{"compound": "orthorhombic MnFeIr4Co2", "space_group": "Pmmm, #47", "system": "1 + 1 superlattice", "method": "SevenNet-0 (machine-learned potential)", "ΔEf [eV per atom]": -0.05}